Computed values

DFT-r2SCAN predicts that K4SiGeP4 in I222 (-2% [001] uniaxial strain) has a longest center-to-vertex distance in the Ge coordination polyhedron of 2.346 angstrom and a ⟨ε_⊥⟩ of 0.452 %.

r2SCAN+D3(BJ) predicts that GeS in Imma (pressurized to 6 GPa) has a longest center-to-vertex distance in the Ge coordination polyhedron of 2.385 angstrom and a volume change of -14.59 %.